First-principles data

rSCAN run on intermetallic BaMg2Cu2 [#139] finished: near-Fermi-level density of states (DOS, window half-width ≈ 0.2 eV) = 0.544 states/eV per atom
PBEsol run on intermetallic Co6GaAl5(010) surface [#65], 6.0 Å thick layer finished: near-Fermi-level density of states (DOS, window half-width ≈ 0.2 eV) = 0.948 states/eV per atom
HSE06 run on iridium trioxide(11-20) surface [#167], 9.6 Å thick layer finished: near-Fermi-level density of states (DOS, window half-width ≈ 0.2 eV) = 0.328 states/eV per atom
HSE06 run on MoPt2 [Immm], at 12 GPa finished: near-Fermi-level density of states (DOS, window half-width ≈ 0.2 eV) = 0.461 states/eV per atom, mean carrier speed at the Fermi energy = 6.793 10⁵ m/s
r2SCAN run on Ga2BAlN3Sb [#6], constrained to the Ga2BAlN3As lattice finished: near-Fermi-level density of states (DOS, window half-width ≈ 0.2 eV) = 0.045 states/eV per atom
r2SCAN run on intermetallic YTiIrZn [#216], constrained to the YScIrZn lattice finished: near-Fermi-level density of states (DOS, window half-width ≈ 0.2 eV) = 0.681 states/eV per atom, mean carrier speed at the Fermi energy = 2.769 10⁵ m/s, directionally averaged bare plasma frequency = 2.759 eV, ⟨ρλ⟩ (orientational average) = 20.66 10⁻¹⁶ Ω m²
WC run on intermetallic Ti2CuAl4(11-20) surface [#160], 5.6 Å thick layer finished: near-Fermi-level density of states (DOS, window half-width ≈ 0.2 eV) = 0.870 states/eV per atom
MS-B86bl run on intermetallic AlNi [#12], (001) plane strained biaxially by +3% finished: near-Fermi-level density of states (DOS, window half-width ≈ 0.2 eV) = 0.434 states/eV per atom
PBEsol run on strontium aluminum hydride SrAl2H2 [#164], constrained to the SrGa2H2 lattice finished: near-Fermi-level density of states (DOS, window half-width ≈ 0.2 eV) = 0.075 states/eV per atom
MS2 run on intermetallic V3Pd [#65] finished: near-Fermi-level density of states (DOS, window half-width ≈ 0.2 eV) = 1.073 states/eV per atom, mean carrier speed at the Fermi energy = 3.076 10⁵ m/s
SCAN run on intermetallic TiNb6Ga [#38] finished: near-Fermi-level density of states (DOS, window half-width ≈ 0.2 eV) = 1.060 states/eV per atom
vdW-DF3-opt2 run on LaIr2GeSi [#107] finished: near-Fermi-level density of states (DOS, window half-width ≈ 0.2 eV) = 0.372 states/eV per atom
HSE06 run on intermetallic Y3Zn2In [#123] finished: near-Fermi-level density of states (DOS, window half-width ≈ 0.2 eV) = 0.571 states/eV per atom, arithmetic mean of the Voigt and Reuss shear moduli = 39.60 GPa, E_VRH = 97.77 GPa, elastic stiffness constant C11 = 95.23 GPa, elastic stiffness constant C12 = 40.50 GPa, elastic stiffness constant C13 = 47.17 GPa
PBEsol run on TaNi7As2 [I4/mmm], (100) surface, 5.5 Å film finished: near-Fermi-level density of states (DOS, window half-width ≈ 0.2 eV) = 0.794 states/eV per atom
N12-SX run on intermetallic YMgLaAg [#216] finished: near-Fermi-level density of states (DOS, window half-width ≈ 0.2 eV) = 0.867 states/eV per atom, mean carrier speed at the Fermi energy = 3.748 10⁵ m/s
rVV10 run on HfNbS2Te2 [#156] finished: near-Fermi-level density of states (DOS, window half-width ≈ 0.2 eV) = 0.631 states/eV per atom
r2SCAN run on intermetallic CaPtAl(100) surface [#62], 14.2 Å thick layer finished: near-Fermi-level density of states (DOS, window half-width ≈ 0.2 eV) = 0.557 states/eV per atom
HISS+SOC run on Sr4As [Pm-3m], on the lattice of Ba4As (remark: doubtful: the average over energy may be far from the value at the Fermi level itself, and can even change the other way) finished: near-Fermi-level density of states (DOS, window half-width ≈ 0.2 eV) = 1.074 states/eV per atom
r2SCAN run on intermetallic TaCoNi2, (100) thin film, ~7 Å thick, outermost Co replaced by Ru finished: near-Fermi-level density of states (DOS, window half-width ≈ 0.2 eV) = 0.952 states/eV per atom
r2SCAN run on Si2CGe [#31], uniaxial [010] strain of -1.2% finished: near-Fermi-level density of states (DOS, window half-width ≈ 0.2 eV) = 0.160 states/eV per atom, ΔE vs. the undeformed cell = 1.421 meV atom⁻¹, stress along the uniaxial loading direction (positive for tension) = -2.088 GPa
WC run on uranium silver silicide UAgSi [#194] finished: near-Fermi-level density of states (DOS, window half-width ≈ 0.2 eV) = 1.331 states/eV per atom, spin polarisation in the vicinity of the Fermi level = 26.48 %, maximum spin magnetic moment on a single atom = 1.920 μ_B
PBEsol run on intermetallic Mn4FeNi3 [#47] finished: near-Fermi-level density of states (DOS, window half-width ≈ 0.2 eV) = 0.917 states/eV per atom, spin polarisation in the vicinity of the Fermi level = 6.29 %, maximum spin magnetic moment on a single atom = 3.389 μ_B
SCAN run on intermetallic NbNi [#51] finished: near-Fermi-level density of states (DOS, window half-width ≈ 0.2 eV) = 1.059 states/eV per atom, mean carrier speed at the Fermi energy = 3.009 10⁵ m/s
rMS-RPBEl run on CoSe2, (100) film, about 9 Å thick finished: near-Fermi-level density of states (DOS, window half-width ≈ 0.2 eV) = 0.557 states/eV per atom
PBEsol run on intermetallic BaMgAgGa [#160], under uniaxial strain of +3.6% in the [0001] direction, other dimensions fixed finished: near-Fermi-level density of states (DOS, window half-width ≈ 0.2 eV) = 0.644 states/eV per atom, mean carrier speed at the Fermi energy = 3.652 10⁵ m/s, stress along the uniaxial loading direction (positive for tension) = 1.732 GPa
rMS-RPBEl run on CoNiInSb [Pmma] finished: near-Fermi-level density of states (DOS, window half-width ≈ 0.2 eV) = 0.569 states/eV per atom, spin polarisation in the vicinity of the Fermi level = -27.75 %, maximum spin magnetic moment on a single atom = 1.008 μ_B
r²SCAN-L run on NbZrTa2Ge2 [I4mm] finished: near-Fermi-level density of states (DOS, window half-width ≈ 0.2 eV) = 0.359 states/eV per atom
PBEsol+U run on lanthanum palladium copper oxide La2PdCuO6, (11-20) thin film, ~8 Å thick, outermost O replaced by Se (remark: doubtful: a missing or small moment may come from starting with too little spin, or none) finished: near-Fermi-level density of states (DOS, window half-width ≈ 0.2 eV) = 0.438 states/eV per atom
HSE06 run on intermetallic TaRh [#221] finished: near-Fermi-level density of states (DOS, window half-width ≈ 0.2 eV) = 1.020 states/eV per atom, mean carrier speed at the Fermi energy = 5.610 10⁵ m/s
HSE03 run on FeCoPd6 [P4/mmm], -0.75% biaxial strain in the (001) plane finished: near-Fermi-level density of states (DOS, window half-width ≈ 0.2 eV) = 0.490 states/eV per atom, spin polarisation in the vicinity of the Fermi level = -55.40 %, maximum spin magnetic moment on a single atom = 3.792 μ_B
r2SCAN run on Cd2LaZn3 [P6/mmm], on the lattice of Mg2LaZn3 finished: near-Fermi-level density of states (DOS, window half-width ≈ 0.2 eV) = 0.372 states/eV per atom, directionally averaged bare plasma frequency = 4.191 eV, in-plane Drude plasma frequency = 3.869 eV, c-axis unscreened plasma energy = 4.771 eV, ⟨ρλ⟩ (orientational average) = 18.55 10⁻¹⁶ Ω m², resistivity–mean free path product in the basal plane = 20.57 10⁻¹⁶ Ω m²
HSE06 run on lanthanum copper germanide La2Cu3Ge [#25], constrained to the La2Zn3Ge lattice finished: near-Fermi-level density of states (DOS, window half-width ≈ 0.2 eV) = 0.508 states/eV per atom